DFT results

DFT (r2SCAN) predicts that SrFe2Si2 (I4/mmm) has a ρ of 4.91 g/cm³, a cohesive energy (E_coh) of 4.35 eV per atom and an electronic DOS g(EF) of 0.415 per eV per atom.
r2SCAN+rVV10 gives KTlCu2Cl6 (R-3) an enthalpy of formation of -1.09 eV per atom.
r2SCAN+rVV10 gives Sr2CuZn (P63/mmc) an area-averaged γ of the equilibrium crystal shape (ECS) of 0.56 J/m2, an area fraction of the dominant facet family in the Wulff shape of 30 %, a Wulff shape flatness of 1.95, an elongation of the equilibrium morphology of 1, a Wulff shape sphericity Ψ of 0.88 and a formation energy of a 5-nanometer particle of 0.027 eV per atom.
DFT (r2SCAN) gives Ca2Pd3CuGe4 (P-4m2) an unscreened Drude plasma energy of 5.30 eV, a lowest unscreened intraband plasma energy over electric-field directions of 3.73 eV, a lowest volume plasmon energy Ep of 13.39 eV, a plasmonic figure of merit −ε′/ε″ at 633 nm of 1.2, a total solar absorptance of an opaque surface of 30 % and a light transmittance τv of a 10 nm layer of 44 %.
r2SCAN+rVV10 gives β-rhenium tetrachloride(001) (Cl termination above Cl and Cl) a local moment on the rhenium atoms nearest the surface of 1.27 μB.
DFT (r2SCAN) predicts that Rb2PdF4 (P4/mmm) (at T = 300 K) has a median mean free path (MFP) of heat-conducting phonons of 8.2 nm, a median heat-carrier speed of 1.6 km/s and a median relaxation time of heat-carrying phonons of 4.8 ps.
DFT (r2SCAN) predicts that the 99Ru Mössbauer spectrum of Mg2ZnRuO6 (R3) has a Ru isomer shift relative to Ru metal of 0.26 mm/s, an eQV_zz(Ru) of 0.52 mm/s, an EFG Vzz (Ru) of 6.71 ×10²¹ V/m² and a Ru quadrupolar asymmetry parameter ηQ of 0.00.
DFT (r2SCAN) predicts that Fe3In (Pm-3m) has a volume of 13.9 A^3/atom.